First-principles data

[r2SCAN+U] In3VO6 [Ia-3, no. 206]: unit-cell volume (80 atoms) = 995.2 Å³, volume per atom = 12.44 Å³
[PET-MAD-S 1.6+D3(BJ) (machine-learned potential)] CuPt-type InAlP2: unit cell volume (hexagonal axes) = 272.5 Å³, number of formula units Z = 3
[HISS] Hf4PdZn [Cmmm]: cell volume = 236.6 Å³, number of atoms in the cell = 12, volume per atom = 19.72 Å³
[HISS] Al3B2P5 [Imm2]: unit cell volume (20 atoms) = 328.3 Å³
[r2SCAN meta-GGA] CaAl2SiO4(OH)4 [I4_1/a, no. 88]: volume of the unit cell = 566.4 Å³, number of atoms in the cell = 64
[r2SCAN+rVV10] Bi2TeSCl2 [P3m1, no. 156]: conventional cell volume = 182.8 Å³, number of atoms in the cell = 6, volume per atom = 30.46 Å³
[SevenNet-l3i5 (machine-learned potential)] TaMnRh6 [P4/mmm, no. 123]: conventional cell volume (Z = 1) = 116.1 Å³
[r2SCAN meta-GGA] Na5VO4F2 [Amm2]: volume of the conventional unit cell = 325.7 Å³, number of atoms in the cell = 24, volume per atom = 13.57 Å³
[HSE06 hybrid DFT] ScHfNO2 [I2_12_12_1, no. 24]: volume of the unit cell (20 atoms) = 242.8 Å³
[PET-MAD-S 1.6 (machine-learned potential)] KLuF4 [R-3m, no. 166]: unit cell volume (hexagonal axes) = 274.9 Å³, number of atoms in the cell = 18
[MACE-MPA-0 (machine-learned potential)] Mg2SiGeO6 [R3, no. 146]: unit cell volume (hexagonal axes) = 283.7 Å³, number of formula units Z = 3, volume per atom = 9.456 Å³
[r2SCAN+rVV10] Tl2BaCaCl6 [P2_1/c, no. 14]: unit cell volume = 622.4 Å³, number of formula units Z = 2
[optB88-vdW] C9H11NO3 [P1, no. 1]: cell volume V (24 atoms) = 211.8 Å³, volume per atom = 8.823 Å³
[r2SCAN+rVV10] EuGe2-type SrGe2: unit cell volume = 75.00 Å³, number of formula units Z = 1
[r2SCAN meta-GGA] PbCdSn2Te4 [I4/mmm, no. 139]: cell volume V = 509.3 Å³, number of atoms in the cell = 16
[PBE0] D022 VAl3 [I4/mmm, no. 139]: unit cell volume = 114.6 Å³, number of formula units Z = 2
[EAM (force field)] TaNi7 [P-6m2, no. 187]: volume of the unit cell (Z = 1) = 92.08 Å³, volume per atom = 11.51 Å³
[MACE-MPA-0 (machine-learned potential)] CoPt2Ni3 [Cm, no. 8]: unit cell volume (12 atoms) = 153.7 Å³
[HSEsol] Mn16PbGe [C2/m, no. 12]: cell volume = 390.3 Å³, number of formula units Z = 2, volume per atom = 10.84 Å³
[SevenNet-0 (machine-learned potential)] SrSnS3 [R-3c, no. 167]: cell volume (hexagonal axes, Z = 6) = 743.3 Å³, volume per atom = 24.78 Å³
[r2SCAN meta-GGA] Cs2Pt [P6_3/mmc, no. 194]: cell volume (6 atoms) = 228.2 Å³
[HSE06 hybrid DFT] hexagonal VB2: cell volume (3 atoms) = 22.85 Å³, volume per atom = 7.616 Å³
[MACE-MPA-0 (machine-learned potential)] Mg2SnTiO6 [P4/mmm, no. 123]: volume of the unit cell = 122.1 Å³, number of atoms in the cell = 10
[SCAN+rVV10] Hf4Ir3RhPt4Zn4 [P-43m, no. 215]: volume of the unit cell = 244.3 Å³, number of formula units Z = 1
[r2SCAN meta-GGA] RhPtCd2H2 [P4/mmm, no. 123]: unit cell volume = 74.82 Å³, number of formula units Z = 1
[PET-MAD-S 1.6 (machine-learned potential)] Y4AlZn5 [Amm2]: unit-cell volume = 430.4 Å³, number of formula units Z = 2, volume per atom = 21.52 Å³
[SevenNet-0 (machine-learned potential)] MoC [P6_3/mmc, no. 194]: unit cell volume = 42.12 Å³, number of formula units Z = 2, volume per atom = 10.53 Å³
[GFN1-xTB (tight binding)] In4P2AsSb [R3m]: volume of the conventional unit cell (hexagonal axes) = 687.4 Å³, number of formula units Z = 3
[r2SCAN+rVV10] SiH3Br [P2_1/c, no. 14]: volume of the unit cell (Z = 4) = 334.2 Å³
[r2SCAN meta-GGA] Ca3GaGe3 [Imm2, no. 44]: volume of the unit cell = 333.6 Å³, number of atoms in the cell = 14, volume per atom = 23.83 Å³
[r2SCAN meta-GGA] MgCr4Pd5Pt2 [P4/mmm, no. 123]: unit cell volume = 176.2 Å³, number of formula units Z = 1
[GGA-PBEsol] PdAgZnAl [F-43m, no. 216]: unit cell volume = 233.5 Å³, number of formula units Z = 4